r²SCAN run on orthorhombic LaNi5Si3 (Cmcm) finished: bare intraband plasma frequency ħω_p = 2.73 eV, unscreened plasma energy (minimum over polarisation directions) = 2.34 eV, position of the lowest plasmon resonance = 15.97 eV, LSPR quality factor −ε′/ε″ (λ = 633 nm) = 0.12, absorptance averaged over the solar spectrum in the opaque limit = 43 %, visible light transmittance of a 10 nm film = 28 %
r²SCAN run on monoclinic GaLa4Pd (C2/c) finished: bare intraband plasma frequency ħω_p = 2.26 eV, unscreened plasma energy (minimum over polarisation directions) = 2.13 eV, position of the lowest plasmon resonance = 10.78 eV, LSPR quality factor −ε′/ε″ (λ = 633 nm) = 0.38, absorptance averaged over the solar spectrum in the opaque limit = 35 %, visible light transmittance of a 10 nm film = 22 %
r²SCAN run on hexagonal Al3CuNi2Zr3 (P-62m) finished: bare intraband plasma frequency ħω_p = 2.74 eV, unscreened plasma energy (minimum over polarisation directions) = 1.45 eV, position of the lowest plasmon resonance = 16.07 eV, absorptance averaged over the solar spectrum in the opaque limit = 41 %, visible light transmittance of a 10 nm film = 16 %, width of the hyperbolic region = 0.16 eV
r²SCAN run on SrScAu (P4/nmm) finished: bare intraband plasma frequency ħω_p = 2.61 eV, unscreened plasma energy (minimum over polarisation directions) = 1.68 eV, position of the lowest plasmon resonance = 10.91 eV, LSPR quality factor −ε′/ε″ (λ = 633 nm) = 0.10, absorptance averaged over the solar spectrum in the opaque limit = 50 %, visible light transmittance of a 10 nm film = 39 %